DFT results

V6CoPd [Pm-3] by r2SCAN meta-GGA -> magnetisation μ0M 0.079 T, spin polarization ratio at the Fermi level 24 %
Rh2Eu3H12 [P-3m1] by r2SCAN meta-GGA -> magnetisation μ0M 1.31 T
Pd5MnAs [P4/mmm] by r2SCAN meta-GGA -> magnetisation μ0M 0.49 T, spin polarization ratio at the Fermi level 35 %
Al2Co9Nb [P4/mmm] by r2SCAN meta-GGA -> magnetisation μ0M 1.14 T, spin polarization ratio at the Fermi level -8 %
Pu2TeF3 [C2/m] by r2SCAN meta-GGA -> magnetisation μ0M 1.10 T, spin polarization ratio at the Fermi level 100 %
VTi2O4 [C2/m] by r2SCAN+U -> magnetisation μ0M 0.00 T, energetic preference for ferromagnetism over the lowest-lying alternative ordering -129 meV per magnetic atom
Au3Ce3Sb4 [I-43d] by r2SCAN+rVV10 -> magnetisation μ0M 0.045 T
Np2YK3S6 [C2/m] by r2SCAN+rVV10 -> magnetisation μ0M 0.29 T
Mn2Se3 [P-3m1] by r2SCAN+rVV10 -> magnetisation μ0M 0.89 T, spin polarization ratio at the Fermi level 100 %
C32H28CuN4O8 [P-1] by r2SCAN+rVV10 -> magnetisation μ0M 0.017 T
PuCu2S3 [P2_1/m] by r2SCAN+rVV10 -> magnetisation μ0M 0.41 T, spin polarization ratio at the Fermi level 76 %
FeMnBaP2 [I-4m2] by r2SCAN meta-GGA -> magnetisation μ0M 0.11 T, spin polarization ratio at the Fermi level 88 %
Ag3CuHf2 [P4mm] by r2SCAN meta-GGA -> magnetisation μ0M 0.076 T, spin polarization ratio at the Fermi level -5 %
ScMnBa2O6 [Fm-3m] by r2SCAN+U -> magnetisation μ0M 0.36 T, spin polarization ratio at the Fermi level -100 %
Ir5MnTi4 [P4/mmm] by r2SCAN meta-GGA -> magnetisation μ0M 0.39 T, spin polarization ratio at the Fermi level 0.0 %
TaK2F6 [P4_2/mnm] by r2SCAN meta-GGA -> magnetisation μ0M 0.067 T